With DFT-PBEsol, we obtain for orthorhombic NaH₂SI [Pmma] a calculated band gap of 3.76 eV.
With AM05, we obtain for Mg4NiSTe4 [I-4] a calculated band gap of 0.00 eV.
With DD-RSH-CAM, we obtain for monoclinic TlRbK₂Cl₄ [P2/m] a calculated band gap of 6.82 eV.
With DFT-r2SCAN, we obtain for triclinic VW₈O₂₅ [P1̄] a calculated band gap of 0.00 eV.
With DFT-PBEsol, we obtain for monoclinic HfZr₂VN₄ [P2/m] (lattice parameters set to HfZr₂TaN₄ values) a calculated band gap of 0.00 eV.
Calculations on monoclinic Ca₂H₃B₅O₁₁ [C2] with DFT-HSE06 yield a calculated band gap of 7.37 eV.
Calculations on triclinic TlCu₂ZrCl₈ [P1̄] with DFT-HSE06 yield a calculated band gap of 0.96 eV.
Calculations on BeLi2F4 [I-42m] with DFT-HSE06 yield a calculated band gap of 10.40 eV.
With DFT-r2SCAN, we obtain for orthorhombic NaBi₃O₄At₂ [Amm2] a calculated band gap of 1.48 eV.
Calculations on rhombohedral Si₅O(PO₄)₆ [R3̄] with DFT-HSE06 yield a calculated band gap of 7.85 eV.
With DFT-r2SCAN, we obtain for hexagonal Zr₃Fe₃NiGe₂ [P6̄2m] a calculated band gap of 0.00 eV.
With DFT-HSE06, we obtain for monoclinic Y₂SnTe₄ [Cm] (at a pressure of 1.5 GPa) a calculated band gap of 0.95 eV.
With DFT-HSE06, we obtain for a random alloy of HfₓSn₁₋ₓO₂ (x = 0.875) [P2₁/c] a calculated band gap of 5.20 eV.
With DFT-HSE06, we obtain for monoclinic C₁₃H₂₁NO₃ [P2₁] a calculated band gap of 4.84 eV.
Calculations on orthorhombic Hf₅ZrZn₂O₂ [Amm2] with DFT-HSE06 yield a calculated band gap of 0.00 eV.
With DFT-HSE06, we obtain for monoclinic TiMn₂S₆ [C2/m] (at a pressure of 4 GPa) a calculated band gap of 0.00 eV.
With HSE06@PBE, we obtain for a sheet of SnS (lattice parameters set to SnSe values) a calculated band gap of 1.97 eV.
Calculations on tetragonal BaFe₂PAs [I4mm] with DFT-HSE06 yield a calculated band gap of 0.00 eV.
Calculations on a random alloy of CuWₓMo₁₋ₓO₄ (x = 0.5) [P1̄] with DFT-HSE06 yield a calculated band gap of 3.30 eV.
With DFT-HSE06, we obtain for C6H9N3S3 [P63/m] a calculated band gap of 4.00 eV.
With DFT-HSE06, we obtain for triclinic C₁₅H₂₆Br₂N₂Zn [P1] a calculated band gap of 6.02 eV.
With PBEsol+SOC, we obtain for tetragonal Ni₃Fe [P4/mmm] a calculated band gap of 0.00 eV.
Calculations on Mn3CoPtNi5 [Pm] with BEEF-vdW yield a calculated band gap of 0.00 eV.
With DFT-HSE06, we obtain for rhombohedral Ag₃IrBr₈ [R3̄m] a calculated band gap of 0.00 eV.